A (11-3) slab of monoclinic ordered Mg0.5Zn0.5Se in Cm, no. 8 (outermost layer MgZnSe2, subsurface MgZnSe2, from the bulk band edges) was studied in hybrid DFT (HSE06), where its surface ionization energy equals 6.58 eV. trigonal CsNaPtCl6 in P312, no. 149 was studied in r²SCAN+rVV10 shifted to the HSE06 gap, where its refractive index at long wavelengths equals 1.76, its electronic permittivity equals 3.11, its refractive index at 589 nm equals 1.82, its birefringence at long wavelengths equals 0.005, its birefringence at 589 nm equals 0.004 and its Abbe number equals 18. Within DFT (r2SCAN), orthorhombic La2RuSn4 in Amm2, no. 38 is found to have a colour CIELAB (L*) of 76, a colour CIELAB (a*) of 0.00, a colour CIELAB (b*) of 2 and a colour CIELAB (C*) of 2. Within DFT (r2SCAN), tetragonal Pd6ZnIn in P4/mmm, no. 123 is found to have a states at the Fermi level per eV per atom of its element (Pd 4d) of 0.94, a states at the Fermi level per eV per atom of its element (Zn 3d) of 0.019, a states at the Fermi level per eV per atom of its element (In 5s) of 0.22 and a states at the Fermi level per eV per atom of its element (In 5p) of 0.14. rhombohedral perovskite potassium niobium oxide (-2% biaxial strain parallel to (0001)) was studied in DFT (PBEsol), where its lowest optical phonon at the zone centre (negative if imaginary) equals 169.8 cm⁻¹, its mean electronic relative permittivity equals 5.670, its long-wavelength refractive index (mean over directions) equals 2.381 and its birefringence (extraordinary less ordinary index) equals -0.048. Experimentally, unstrained KNbO3 (Amm2) has an electronic permittivity of 4.69. Experimentally, unstrained KNbO3 (amorphous) has a refractive index of 2.119 (barrier layer amorphised by He ion implantation, waveguide mode profiling). Experimentally, unstrained KNbO3 (orthorhombic, Amm2) has a size of the birefringence of 0.1789 (single crystal, at 532 nm). Within DFT (r2SCAN), hexagonal CaCo6Sb4 in P-6m2, no. 187 is found to have a plasma frequency of 3.18 eV, a rms Fermi velocity of 4.21 ×10⁵ m/s, a resistivity times mean free path of 23.7 ×10⁻¹⁶ Ω m², a lowest plasma frequency of 2.78 eV, a highest plasma frequency of 3.86 eV and a resistivity times mean free path along best axis of 14.9 ×10⁻¹⁶ Ω m². Within DFT (r2SCAN), monoclinic CoNiAl2 in P21/m, no. 11 is found to have a mean distance from the Al site to its 12 nearest neighbours of 2.593 Å. P on Si's site in BaSiF6 in R-3m (in the growth that favours it most) was studied in r²SCAN with HSE06 band edges, where its formation energy with Fermi level in mid gap equals 0.15 eV. tetragonal ordered CdTe0.5S0.5 in I-42d, no. 122 was studied in r²SCAN+rVV10 shifted to the HSE06 gap, where its calculated onset above band gap equals 0.12 eV, its onset of direct absorption at 10 per μm equals 2.99 eV, its direct absorption at 589 nm equals 4.4 per μm and its efficiency of an ideal solar cell 0.5 μm thick by direct absorption equals 26.4 %. Ti3NbN4 in I4/mmm was studied in DFT (r2SCAN), where its lattice constant a equals 4.287 Å, its lattice constant c equals 8.551 Å, its density equals 6.182 g/cm³ and its mean distance to the nearest neighbour equals 2.121 Å. Within r²SCAN+rVV10, trigonal AgZn2InSe4 in P-3m1, no. 164 is found to have a calculated least direct gap of 0.76 eV. Within DFT (r2SCAN), cubic NbMnRuZn in F-43m, no. 216 is found to have an electrons per atom (filled shells, Nb 4d) of 4.5, a band centre from the Fermi level (filled shells, Nb 4d) of -2.65 eV, an electrons per atom (filled shells, Mn 3d) of 5.6, a band centre from the Fermi level (filled shells, Mn 3d) of -3.02 eV, an electrons per atom (filled shells, Ru 4d) of 7.5 and a band centre from the Fermi level (filled shells, Ru 4d) of -2.63 eV. Within DFT (r2SCAN), hexagonal La3BeScS7 in P63, no. 173 is found to have an energy above hull of 59 meV/atom, a cohesive energy of 5.55 eV/atom and a density of 4.16 g/cm³. Within hybrid DFT (HSE06), triclinic LiAg2CuCl6 in P1, no. 1 is found to have a calculated band gap of 0.76 eV. La2CrN3 in Immm was studied in DFT (r2SCAN), where its largest spin moment within a sphere equals 2.12 μB. RbNa3Zn2Sn2 in Pm was studied in DFT (r2SCAN), where its volume equals 29.9 Å³ per atom. Within DFT (r2SCAN), tetragonal YCu8Ga4 in I4/mmm, no. 139 is found to have a width of hyperbolic range of 0.00 eV and a mean interband ε2 from 800 to 2500 nm of 50. Within r²SCAN+rVV10 shifted to the HSE06 gap, monoclinic Na5LiBr6 in C2/m, no. 12 is found to have a refractive index at long wavelengths of 1.71, an electronic permittivity of 2.92, a refractive index at 589 nm of 1.74, a birefringence at long wavelengths of 0.000, a birefringence at 589 nm of 0.000 and a Abbe number of 37. orthorhombic La2ThS5 in Pnma, no. 62 (temperature: 300 K) was studied in DFT (r2SCAN), where its lattice thermal conductivity (a) equals 2.1 W/(m K), its lattice thermal conductivity (b) equals 2.8 W/(m K) and its lattice thermal conductivity (c) equals 2.4 W/(m K). tetragonal Ti2TaSi2 in P4/mbm, no. 127 was studied in Ziman's formula (on r²SCAN's electron-phonon coupling, with PBEsol's spin-orbit correction), where its rise of the phonon-limited resistivity with temperature at 300 K in r2SCAN, with any correction for spin-orbit coupling equals 0.411 % per K. Within hybrid DFT (HSE06), Gd4Zr3O12 in P-1 is found to have an electronic permittivity of 4.11, a refractive index of 2.03, a birefringence of 0.035, a reflectance below the gap of 0.115 and an electronic polarisability of 31.3 Å³ per formula unit. Within DFT (r2SCAN), SrS in Pm-3m is found to have a mean phonon frequency (Sr) of 100 cm-1 and a mean phonon frequency (S) of 179 cm-1. tetragonal TiIn in P4/mmm, no. 123 was studied in DFT (r2SCAN), where its energy of formation equals -0.26 eV per atom. cubic PdAuZn2 in Fm-3m, no. 225 was studied in DFT (r2SCAN), where its shear modulus equals 25.0 GPa, its Young's modulus equals 70.9 GPa, its Poisson ratio equals 0.42, its density equals 12.2 g/cm³, its hydrostatic bulk modulus equals 149 GPa and its universal anisotropy index equals 25.